First-principles data

[r²SCAN] Ta4Nb3V [P4/mmm, #123]: hull distance = 36 meV atom⁻¹, cohesive energy per atom = 6.97 eV/atom, density of states at the Fermi level = 1.19 per eV per atom, Sommerfeld constant without mass enhancement = 22.48 mJ/(mol K²), calculated density = 12.44 g/cm³, DFT+SOC formation energy = 0.003 eV/atom
[r²SCAN] V6Cr2Al [C2/m, #12]: hull distance = 98 meV atom⁻¹, cohesive energy per atom = 4.31 eV/atom, density of states at the Fermi level = 0.85 per eV per atom, Sommerfeld constant without mass enhancement = 18.00 mJ/(mol K²), calculated density = 6.04 g/cm³
[r²SCAN] Ca2NiIr4Ge3 [P-4m2, #115]: hull distance = 37 meV atom⁻¹, cohesive energy per atom = 5.49 eV/atom, density of states at the Fermi level = 0.40 per eV per atom, Sommerfeld constant without mass enhancement = 9.5 mJ/(mol K²), calculated density = 10.7 g/cm³, DFT+SOC formation energy = -0.578 eV/atom
[r²SCAN] Ta2AuZn [P4mm, #99]: hull distance = 83 meV atom⁻¹, cohesive energy per atom = 5.29 eV/atom, density of states at the Fermi level = 0.59 per eV per atom, Sommerfeld constant without mass enhancement = 5.52 mJ/(mol K²), calculated density = 15.5 g/cm³, DFT+SOC formation energy = -0.099 eV/atom
[r²SCAN] La5Ir2Zn5 [C2/m, #12]: hull distance = 61 meV atom⁻¹, cohesive energy per atom = 3.92 eV/atom, density of states at the Fermi level = 0.88 per eV per atom, Sommerfeld constant without mass enhancement = 24.8 mJ/(mol K²), calculated density = 7.81 g/cm³, DFT+SOC formation energy = -0.479 eV/atom
[r²SCAN] ZrCo4Sn [F-43m, #216]: hull distance = 103 meV atom⁻¹, cohesive energy per atom = 4.80 eV/atom, density of states at the Fermi level = 1.08 per eV per atom, Sommerfeld constant without mass enhancement = 15.30 mJ/(mol K²), calculated density = 8.86 g/cm³, DFT+SOC formation energy = -0.161 eV/atom
[r²SCAN] Fe8Al4C [Pmm2, #25]: hull distance = 127 meV atom⁻¹, cohesive energy per atom = 4.64 eV/atom, density of states at the Fermi level = 0.51 per eV per atom, Sommerfeld constant without mass enhancement = 15.6 mJ/(mol K²), calculated density = 6.03 g/cm³
[r²SCAN] VMo3Ga2C2 [P3m1, #156]: hull distance = 42 meV atom⁻¹, cohesive energy per atom = 5.55 eV/atom, density of states at the Fermi level = 0.53 per eV per atom, Sommerfeld constant without mass enhancement = 9.92 mJ/(mol K²), calculated density = 8.10 g/cm³
[r²SCAN] ZrRhAu [P6_3/mmc, #194]: hull distance = 88 meV atom⁻¹, cohesive energy per atom = 5.53 eV/atom, density of states at the Fermi level = 0.56 per eV per atom, Sommerfeld constant without mass enhancement = 3.99 mJ/(mol K²), calculated density = 12.46 g/cm³, DFT+SOC formation energy = -0.689 eV/atom
[r²SCAN] GdIrGe [Pnma, #62]: hull distance = 0.0 meV atom⁻¹, cohesive energy per atom = 5.95 eV/atom, density of states at the Fermi level = 0.39 per eV per atom, Sommerfeld constant without mass enhancement = 2.76 mJ/(mol K²), calculated density = 12.27 g/cm³, DFT+SOC formation energy = -0.938 eV/atom
[r²SCAN] Y2Ni2Si [C2/c, #15]: hull distance = 20 meV atom⁻¹, cohesive energy per atom = 5.08 eV/atom, density of states at the Fermi level = 0.61 per eV per atom, Sommerfeld constant without mass enhancement = 7.15 mJ/(mol K²), calculated density = 6.05 g/cm³
[r²SCAN] Ti6TaAl3 [P2_1/m, #11]: hull distance = 57 meV atom⁻¹, cohesive energy per atom = 4.95 eV/atom, density of states at the Fermi level = 0.82 per eV per atom, Sommerfeld constant without mass enhancement = 19.4 mJ/(mol K²), calculated density = 5.45 g/cm³, DFT+SOC formation energy = -0.271 eV/atom
[r²SCAN] ZrTiAl [P6_3/mmc, #194]: hull distance = 35 meV atom⁻¹, cohesive energy per atom = 5.02 eV/atom, density of states at the Fermi level = 0.93 per eV per atom, Sommerfeld constant without mass enhancement = 6.57 mJ/(mol K²), calculated density = 4.96 g/cm³
[r2SCAN+rVV10] In2CrTe4 [P-3m1, #164]: hull distance = 38 meV atom⁻¹, cohesive energy per atom = 3.12 eV/atom, density of states at the Fermi level = 0.30 per eV per atom, Sommerfeld constant without mass enhancement = 4.90 mJ/(mol K²), calculated density = 5.71 g/cm³, DFT+SOC formation energy = -0.395 eV/atom
[r²SCAN] Sc3IrPd2 [Cmmm, #65]: hull distance = 8 meV atom⁻¹, cohesive energy per atom = 5.56 eV/atom, density of states at the Fermi level = 0.55 per eV per atom, Sommerfeld constant without mass enhancement = 7.74 mJ/(mol K²), calculated density = 8.57 g/cm³, DFT+SOC formation energy = -0.979 eV/atom
[r²SCAN] Sc2Fe5CoB2 [P4/mbm, #127]: hull distance = 177 meV atom⁻¹, cohesive energy per atom = 5.05 eV/atom, density of states at the Fermi level = 0.69 per eV per atom, Sommerfeld constant without mass enhancement = 16.3 mJ/(mol K²), calculated density = 6.42 g/cm³
[r²SCAN] CrMnCoGa [F-43m, #216]: hull distance = 0.0 meV atom⁻¹, cohesive energy per atom = 3.77 eV/atom, density of states at the Fermi level = 0.35 per eV per atom, Sommerfeld constant without mass enhancement = 3.32 mJ/(mol K²), calculated density = 7.61 g/cm³
[r²SCAN] Ti4Pt5Al [P4/mmm]: hull distance = 107 meV atom⁻¹, cohesive energy per atom = 5.99 eV/atom, density of states at the Fermi level = 0.70 per eV per atom, Sommerfeld constant without mass enhancement = 16.6 mJ/(mol K²), calculated density = 12.77 g/cm³, DFT+SOC formation energy = -0.905 eV/atom
[r²SCAN] IrSi64 [R-3m, #166]: hull distance = 58 meV atom⁻¹, cohesive energy per atom = 4.67 eV/atom, density of states at the Fermi level = 0.14 per eV per atom, Sommerfeld constant without mass enhancement = 21.4 mJ/(mol K²), calculated density = 2.54 g/cm³, DFT+SOC formation energy = 0.032 eV/atom
[r²SCAN] Y6Ir5Au [Cmmm, #65]: hull distance = 13 meV atom⁻¹, cohesive energy per atom = 6.18 eV/atom, density of states at the Fermi level = 0.44 per eV per atom, Sommerfeld constant without mass enhancement = 12.4 mJ/(mol K²), calculated density = 11.45 g/cm³, DFT+SOC formation energy = -0.848 eV/atom
[r²SCAN] Ni5B2 [C2/c]: hull distance = 0.0 meV atom⁻¹, cohesive energy per atom = 5.35 eV/atom, density of states at the Fermi level = 0.46 per eV per atom, Sommerfeld constant without mass enhancement = 7.63 mJ/(mol K²), calculated density = 8.26 g/cm³
[r2SCAN+rVV10] La6IrSe3S2 [C2/m, #12]: hull distance = 7 meV atom⁻¹, cohesive energy per atom = 6.02 eV/atom, density of states at the Fermi level = 0.52 per eV per atom, Sommerfeld constant without mass enhancement = 14.8 mJ/(mol K²), calculated density = 6.77 g/cm³, DFT+SOC formation energy = -2.080 eV/atom
[r²SCAN] YFeRu [Imma, #74]: hull distance = 3 meV atom⁻¹, cohesive energy per atom = 5.24 eV/atom, density of states at the Fermi level = 0.73 per eV per atom, Sommerfeld constant without mass enhancement = 5.13 mJ/(mol K²), calculated density = 7.87 g/cm³
[r²SCAN] Zr6PdIn2 [P-62m]: hull distance = 37 meV atom⁻¹, cohesive energy per atom = 5.15 eV/atom, density of states at the Fermi level = 0.90 per eV per atom, Sommerfeld constant without mass enhancement = 19.08 mJ/(mol K²), calculated density = 7.33 g/cm³
[r²SCAN] CaIrGe [P4/nmm, #129]: hull distance = 24 meV atom⁻¹, cohesive energy per atom = 5.09 eV/atom, density of states at the Fermi level = 0.51 per eV per atom, Sommerfeld constant without mass enhancement = 3.60 mJ/(mol K²), calculated density = 8.34 g/cm³, DFT+SOC formation energy = -0.713 eV/atom
[r²SCAN] ScZr5Zn4 [P4/mmm, #123]: hull distance = 47 meV atom⁻¹, cohesive energy per atom = 4.06 eV/atom, density of states at the Fermi level = 0.45 per eV per atom, Sommerfeld constant without mass enhancement = 10.5 mJ/(mol K²), calculated density = 6.49 g/cm³
[r²SCAN] LaNb2Ge2 [I4/mmm, #139]: hull distance = 23 meV atom⁻¹, cohesive energy per atom = 5.59 eV/atom, density of states at the Fermi level = 0.32 per eV per atom, Sommerfeld constant without mass enhancement = 3.80 mJ/(mol K²), calculated density = 7.47 g/cm³
[r²SCAN] VPdAu [I4mm, #107]: hull distance = 25 meV atom⁻¹, cohesive energy per atom = 4.30 eV/atom, density of states at the Fermi level = 0.42 per eV per atom, Sommerfeld constant without mass enhancement = 3.00 mJ/(mol K²), calculated density = 12.61 g/cm³, DFT+SOC formation energy = -0.244 eV/atom
[r²SCAN] Ca2IrInN [P4/mmm]: hull distance = 83 meV atom⁻¹, cohesive energy per atom = 4.35 eV/atom, density of states at the Fermi level = 0.52 per eV per atom, Sommerfeld constant without mass enhancement = 6.05 mJ/(mol K²), calculated density = 6.69 g/cm³, DFT+SOC formation energy = -0.654 eV/atom
[r²SCAN] Ba3Rh2Ga9 [Immm, #71]: hull distance = 101 meV atom⁻¹, cohesive energy per atom = 3.55 eV/atom, density of states at the Fermi level = 0.35 per eV per atom, Sommerfeld constant without mass enhancement = 11.8 mJ/(mol K²), calculated density = 6.54 g/cm³
[r²SCAN] Er2Mo2C3 [C2/m]: hull distance = 0.0 meV atom⁻¹, density of states at the Fermi level = 0.22 per eV per atom, Sommerfeld constant without mass enhancement = 3.57 mJ/(mol K²), calculated density = 9.24 g/cm³
[r²SCAN] Ru2HfSi [P4/mmm, #123]: hull distance = 70 meV atom⁻¹, cohesive energy per atom = 6.68 eV/atom, density of states at the Fermi level = 0.07 per eV per atom, Sommerfeld constant without mass enhancement = 0.64 mJ/(mol K²), calculated density = 11.68 g/cm³, DFT+SOC formation energy = -0.778 eV/atom